Calculated properties

Within DFT (r2SCAN), a (112)-oriented ytterbium nickel borocarbide surface (space group I4/mmm) (top layer B, then YbNi$_{2}$C) is found to have an outward shift δz of outer B atoms with respect to mid-slab of -0.20 angstrom.
a (100)-oriented Na(CH$_{4}$ON$_{2}$)Cl·H$_{2}$O surface (space group C2) (top layer H, then H and N) was studied in r²SCAN+rVV10, where its outward shift δz of outer H atoms with respect to mid-slab equals -0.49 angstrom.